Simulation summary

DFT (r2SCAN) predicts that Rh₆PdPt (C2/m) has a Rh 4d partial density of states at the Fermi level per eV per Rh atom of 1.41, a Pd 4d partial density of states at the Fermi level per eV per Pd atom of 1.05 and a Pt 5d partial density of states at the Fermi level per eV per Pt atom of 1.07.
DFT (r2SCAN) gives GdMgGa (P-62m) a Gd 5d partial density of states at the Fermi level per eV per Gd atom of 0.20, a Gd 4f partial density of states at the Fermi level per eV per Gd atom of 0.010, a Ga 4s partial density of states at the Fermi level per eV per Ga atom of 0.002 and a Ga 4p partial density of states at the Fermi level per eV per Ga atom of 0.10.
DFT (r2SCAN) gives Ca4CuAgN2 (Amm2) a Ca 3d partial density of states at the Fermi level per eV per Ca atom of 0.069, a Cu 3d partial density of states at the Fermi level per eV per Cu atom of 0.017, an Ag 4d partial density of states at the Fermi level per eV per Ag atom of 0.010 and a N 2p partial density of states at the Fermi level per eV per N atom of 0.064.
DFT (r2SCAN) predicts that Sc₂ZnSn₂ (P4/mbm) has a Sc 3d partial density of states at the Fermi level per eV per Sc atom of 0.65, a Zn 3d partial density of states at the Fermi level per eV per Zn atom of 0.010, a Sn 5s partial density of states at the Fermi level per eV per Sn atom of 0.009 and a Sn 5p partial density of states at the Fermi level per eV per Sn atom of 0.17.
DFT (r2SCAN) predicts that HoSnGe (Cmcm) has a Ho 5d partial density of states at the Fermi level per eV per Ho atom of 0.50, a Sn 5s partial density of states at the Fermi level per eV per Sn atom of 0.035, a Sn 5p partial density of states at the Fermi level per eV per Sn atom of 0.37, a Ge 4s partial density of states at the Fermi level per eV per Ge atom of 0.024 and a Ge 4p partial density of states at the Fermi level per eV per Ge atom of 0.22.
DFT (r2SCAN) gives Sr6CuAg2 (C2/m) a Sr 4d partial density of states at the Fermi level per eV per Sr atom of 0.66, a Cu 3d partial density of states at the Fermi level per eV per Cu atom of 0.030 and an Ag 4d partial density of states at the Fermi level per eV per Ag atom of 0.021.
DFT (r2SCAN) gives Ca₃Ni₇Zn₂ (R-3m) a Ca 3d partial density of states at the Fermi level per eV per Ca atom of 0.21, a Ni 3d partial density of states at the Fermi level per eV per Ni atom of 0.87 and a Zn 3d partial density of states at the Fermi level per eV per Zn atom of 0.012.
DFT (r2SCAN) gives Ti₃Ni₁₂Si (P4/mmm) a Ti 3d partial density of states at the Fermi level per eV per Ti atom of 0.079, a Ni 3d partial density of states at the Fermi level per eV per Ni atom of 0.085 and a Si 3p partial density of states at the Fermi level per eV per Si atom of 0.20.
DFT (r2SCAN) gives MgHf₃Ir₄ (R-3m) a Hf 5d partial density of states at the Fermi level per eV per Hf atom of 0.40 and an Ir 5d partial density of states at the Fermi level per eV per Ir atom of 0.80.
DFT (r2SCAN) predicts that Ni₃Cu (P-6m2) has a Ni 3d partial density of states at the Fermi level per eV per Ni atom of 0.97 and a Cu 3d partial density of states at the Fermi level per eV per Cu atom of 0.14.
DFT (r2SCAN) predicts that NbCo₂Ru (P4/mmm) has a Nb 4d partial density of states at the Fermi level per eV per Nb atom of 0.32, a Co 3d partial density of states at the Fermi level per eV per Co atom of 0.49 and a Ru 4d partial density of states at the Fermi level per eV per Ru atom of 0.71.
DFT (r2SCAN) predicts that Sc3O2N (Immm) has a Sc 3d partial density of states at the Fermi level per eV per Sc atom of 0.53, an O 2p partial density of states at the Fermi level per eV per O atom of 0.052 and a N 2p partial density of states at the Fermi level per eV per N atom of 0.050.